Q: What does r2SCAN give for AgBi4Pd15 in P4/mmm?
A: The electronic DOS at the Fermi energy is 0.31 per eV per atom.

Task: estimate the PBEsol result for a neutral missing Ti atom (v_Ti) in GaRu3Ti2 in P4/mmm (cell size N_atoms = 24).
Answer: mean density of states in a window of roughly ±0.4 eV centred on EF 0.675 states/eV per atom

Task: estimate the r²SCAN+rVV10 result for I4/mmm OsAl2(101) on P42/nmc HfO2(100), fit 2.
Answer: work per unit area to separate the interface into two free surfaces 2.15 J/m^2, shortest film–substrate distance 1.79 Å and dipole-induced potential shift at the interface 1.32 eV

Task: estimate the r²SCAN+U result for CoO3Zn in C2/c.
Answer: elastic stiffness C11 226 GPa, elastic stiffness C12 131 GPa, elastic stiffness C13 110 GPa, elastic stiffness C22 319 GPa, elastic stiffness C23 135 GPa and elastic stiffness C33 316 GPa

Q: What does RPA, on RPBE's structures give for the SbSc2Te (0001) surface in P63/mmc (sites: 1)?
A: The RPA adsorption energy of H is -1.00 eV, the adsorption energy of CO in the random phase approximation is -3.45 eV and the adsorption energy difference (H minus CO) in the random phase approximation is 2.45 eV.

Task: estimate the r²SCAN+U result for BiNiO3 in R3 (at 300 kelvin).
Answer: median mean free path of heat-carrying phonons 73 nm, median phonon group velocity (heat-carrying modes) 2.4 km s⁻¹ and median heat-carrier lifetime 23 ps

Q: What does r²SCAN shifted to the HSE06 gap give for Ag6F8Mg in R-3?
A: The refractive index at 589 nm (E ⊥ c) is 1.85 and the real part of the refractive index for E ∥ c at 589 nm is 1.91.

Q: What does r2SCAN give for Ba3Cu2Se4Sr in P1 (NSP calculation)?
A: The mean atomic volume is 31 Å^3/atom.

Task: estimate the r²SCAN+rVV10 result for S4Se4Sn3Ti in Pm.
Answer: volumetric mass density 4.867 g/cm3, average nearest-neighbor distance ⟨dNN⟩ 2.572 Å, lattice constant a 6.451 Å, unit cell dimension b 3.682 Å, c-axis length 12.18 Å and angle between the a and c axes of the conventional cell 90.37 degrees

Task: estimate the r2SCAN result for AgAl3As2S2 in Pmc21.
Answer: B0 70 GPa

Task: estimate the r2SCAN result for O6Pd2Zr in P-31m.
Answer: square root of the per-axis mean-square displacement (MSD) of Pd at 0 K 0.028 Å, square root of the per-axis mean-square displacement (MSD) of Zr at 0 K 0.033 Å and square root of the per-axis mean-square displacement (MSD) of O at 0 K 0.053 Å

Task: estimate the r2SCAN result for AsClHg3S4 in P63mc.
Answer: maximum e33 over all directions 0.26 C m⁻², piezoelectric coefficient d33 maximized over crystal orientation 12.7 pC/N, maximum shear piezoelectric coefficient d 9.6 pC/N, hydrostatic d coefficient magnitude 11.1 pC/N, effective g33 along the optimum direction 153 mV m/N and (k_t²)_max 3.7 %

Task: estimate the r²SCAN+rVV10 result for Au3S3Sb in P21/c.
Answer: gold 5d occupation number per atom 9.6, centroid of the occupied Au 5d PDOS (E_VBM = 0) -3.63 eV, antimony 5s occupation number per atom 1.8, centroid of the occupied Sb 5s PDOS (E_VBM = 0) -8.73 eV, antimony 5p occupation number per atom 2.5 and sulfur 3p occupation number per atom 4.6

Task: estimate the r²SCAN+SOC result for As2Ba2Ca2O in I4/mmm (remark: The undoped crystal's own electrons and holes change the coefficient by 10 μV/K or more up to 10¹⁸ per cm³ at 900 K, and the second set's often at heavier doping and lower temperature too. Those values hang on the gap, and on giving electrons and holes the same relaxation time. r2SCAN usually makes a gap too narrow. HSE06 gives these bands a gap of 0.97 eV).
Answer: intrinsic thermopower at 600 K with a scattering rate proportional to the density of states -225 μV K⁻¹ and intrinsic thermopower at 900 K with a scattering rate proportional to the density of states -203 μV K⁻¹

Task: estimate the GFN1-xTB (tight binding) result for GeSi3 in P-6m2.
Answer: lowest zone-centre optic mode frequency (negative when imaginary) 61.92 cm-1

Task: estimate the PET-MAD-S 1.6 (machine-learned potential) result for Hf2ZrTi3N6 in C2/m (+1.6% uniaxial strain along [100], other dimensions held).
Answer: lowest zone-centre optic mode frequency (negative when imaginary) 102.9 cm-1

Q: What does r2SCAN give for Mg4Zn in I4/m?
A: The perceptual lightness L* is 96, the redness (a*) is 0.00, the b* coordinate in CIELAB colour space is 0.00 and the colour coordinate C* (CIELAB) is 0.00.

Q: What does r2SCAN give for IrRhTi in P63/mmc?
A: The perceptual lightness L* is 82, the redness (a*) is 1, the b* coordinate in CIELAB colour space is -1 and the colour coordinate C* (CIELAB) is 1.

Q: What does r2SCAN give for tetragonal MnRh2Sb?
A: The local magnetic moment on Rh is 0.25 Bohr magnetons and the local magnetic moment on Mn is 3.97 Bohr magnetons.

Q: What does r²SCAN+rVV10 give for K4Se8Sn3 in Ccce?
A: The mean Bader atomic volume of potassium is 21.7 Å^3, the mean Bader atomic volume of tin is 20.4 Å^3 and the mean Bader atomic volume of selenium is 38.6 Å^3.

Task: estimate the revTPSS result for Au2MgSrZn2 in P-3m1.
Answer: ΔHf -0.5 eV per atom

Q: What does HSE06 give for Na2Pb3Br8 in C2/m?
A: The calculated smallest direct band-gap energy Eg,dir is 3.81 eV, the calculated band gap in the presence of spin-orbit coupling is 3.25 eV and the calculated minimum vertical band gap in the presence of SOC is 3.25 eV.

Task: estimate the r²SCAN+rVV10 with HSE06 band edges result for a S atom occupying a F lattice site (S_F) in F3OV in P21/c (4e site (0.15, 0.64, 0.05)).
Answer: (2+/3+) CTL above the VBM 2.15 eV, (2+/3+) CTL below the CBM 3.25 eV, (−/0) CTL above the VBM 4.96 eV and (−/0) CTL below the CBM 0.44 eV

Task: estimate the r2SCAN result for Au2Cu9Zn in P4/mmm.
Answer: bare intraband plasma frequency ħω_p 8.08 eV, minimum unscreened plasma energy over polarizations 8.03 eV, localised surface plasmon Q factor (−ε1/ε2) for 633 nm light 1.8, fraction of incident sunlight absorbed by an opaque specimen 19 %, fraction of daylight transmitted by a 10-nm-thick film 43 % and hyperbolic window width 0.00 eV